First-principles data

r2SCAN predicts that delafossite copper scandium oxide in R-3m has an average O 1s screening shift of 1.40 eV.